r2SCAN + SOC predicts that holes in alpha-Si3N4 has a maximum power factor per unit relaxation time (PF/τ) at 300 K of 17 ×10¹⁰ W/(m K² s), a maximum power factor per unit relaxation time (PF/τ) at 600 K of 23 ×10¹⁰ W/(m K² s) and a maximum power factor per unit relaxation time (PF/τ) at 900 K of 25 ×10¹⁰ W/(m K² s).
r2SCAN+U gives Li4LaCu3F12 [Im-3] a Cu–F nearest-neighbor distance of 1.97 Å, a Li–F nearest-neighbor distance of 1.97 Å and a La–F nearest-neighbor distance of 2.57 Å.
r2SCAN+rVV10 predicts that C22H28CuN2O10 [P-1, no. 2] has a Weiss constant θ of -0.91 K.
DFT-r2SCAN predicts that the (40-1) face of Al2GaCoO6 [Cm, no. 8] (without spin polarization) has a surface energy per unit area of 1.37 J m⁻².
r2SCAN+rVV10 predicts that SrBa2Te2 [P4/mbm, no. 127] has a colour parameter L* of 49, a CIELAB a* of 10, a CIE b* of 0.00 and a colour coordinate C* (CIELAB) of 10.
PBEsol+DMFT predicts that Mn2SnTe4 [Cmmm] (remark: not the ground state) has a largest lasting magnetic moment of any d shell in the paramagnetic regime of 4.748 Bohr magnetons and a maximum equal-time d-shell moment of 4.777 Bohr magnetons.
DFT-r2SCAN gives Co5Mn [Cmmm, no. 65] a Mn atomic magnetic moment μ(Mn) of 3.44 Bohr magnetons.
DFT-r2SCAN gives CuSc5S8 [F-43m] a most intense Raman peak of 361 cm⁻¹, a Raman peak area percent (strongest line) of 24, a scattering efficiency per unit path length and solid angle of the strongest Raman peak of 1900 ×10⁻⁹ per cm per sr, a total Raman scattering efficiency of 8100 ×10⁻⁹ per cm per sr and an average electronic dielectric constant of 7.31.
r2SCAN+rVV10 predicts that GdSeCl [Pmmn, no. 59] has a Néel temperature of 4.4 K, a magnetic ordering temperature in the mean-field approximation of 11 K, a Weiss constant θ of -22 K, an energy span of the magnon dispersion of 1.2 meV and a max. magnon speed of 0.70 km s⁻¹.
r2SCAN + SOC predicts that electrons in ordered CdSe0.25S0.75 [R3m, no. 160] has a maximum power factor per unit relaxation time (PF/τ) at 300 K of 1.5 ×10¹⁰ W/(m K² s), a maximum power factor per unit relaxation time (PF/τ) at 600 K of 4.1 ×10¹⁰ W/(m K² s) and a maximum power factor per unit relaxation time (PF/τ) at 900 K of 7.3 ×10¹⁰ W/(m K² s).
r2SCAN+rVV10 gives face-centered cubic Au(100)/monoclinic Pb2O3(10-1) (remark: this method failed a lab check: work of separation) a work of separation (WoS) of 1.15 J m⁻².
DFT-r2SCAN predicts that Ga7P2As4Sb [R3m, no. 160] has a unit-cell edge length a of 4.011 Å, a c of 68.84 Å, a mass density of 5.045 g cm⁻³ and a mean nearest-neighbour (NN) spacing of 2.431 Å.